r2SCAN run on La3TaV2O12 [C2/c] finished: total magnetization = 0.00 μB per formula unit
r2SCAN+rVV10 run on AgCuZnGeTe4 [I-4] finished: total magnetization = 0.00 μB per formula unit
r2SCAN run on Zr3TiC4 [Pm-3m] finished: net moment per formula unit = 0.00 μB
r2SCAN+U run on MnTe2O5 [P42/nbc] finished: total magnetic moment per formula unit = 0.00 μ_B
r2SCAN+rVV10 run on Lu2NiSn2 [C2/m] finished: total magnetic moment per formula unit = 0.00 μB
r2SCAN run on Zn3MoO6 [C2] finished: total magnetic moment = 0.00 μB/formula unit
PBE run on Sc3Zr2Sn3B [P6_3/mcm] finished: total magnetic moment = 0.00 μB per formula unit
AM05 run on MgZrCo4 [F-43m] finished: total spin moment = 3.00 μB per formula unit